Simulation summary

* C3H9AlCl3P (P21/m): r2SCAN+rVV10 E$_{hull}$ 0.0 meV atom⁻¹, atomization energy per atom 3.89 eV per atom, mass density 1.56 g/cm³